Simulation summary

| formula | symmetry | method | remark | result |
|---|---|---|---|---|
| Rb2LiRhBr6 | P-3m1 | r2SCAN | - | unit cell volume (10 atoms) 303.3 Å³ |
| TiVCu3In3 | P4mm | SevenNet-0 (machine-learned potential) | doubtful: it relaxed to a cell whose proportions differ from the given one's by over 8% | unit cell volume 131.9 Å³; number of formula units Z 1; volume per atom 16.49 Å³ |
| Zn3PI3 | Pm | PET-OMat-S (machine-learned potential) | - | volume of the conventional unit cell 218.2 Å³; number of atoms in the cell 7 |
| GeBi2S2Te2 | R3m | rVV10 | - | volume of the unit cell (hexagonal axes) 621.5 Å³; number of atoms in the cell 21 |
| Ga4AlPSb4 | R3m | r2SCAN | - | cell volume V (hexagonal axes) 816.7 Å³; number of formula units Z 3 |
| Cs3Zr2Cl9 | R-3m | r²SCAN+rVV10 | - | unit cell volume (hexagonal axes) 2502 Å³; number of atoms in the cell 84 |
| Pr2Pt8B | Amm2 | r²SCAN+rVV10 | - | unit cell volume 386.1 Å³; number of atoms in the cell 22 |
| Y2Cu2In | P4/mbm | r2SCAN | - | cell volume 210.8 Å³; number of formula units Z 2 |
| actinium nitride | P63mc | r²SCAN+rVV10 | - | conventional cell volume (4 atoms) 98.60 Å³ |
| La2YFe3Si6 | C2/m | PBEsol | - | conventional cell volume (Z = 2) 410.5 Å³ |
| Ba2PdH2S10O34 | P-1 | r2SCAN | - | volume of the unit cell (49 atoms) 678.2 Å³ |
| CaCu2P2 | I4/mmm | PET-OMat-S (machine-learned potential) | - | unit-cell volume 157.0 Å³; number of formula units Z 2 |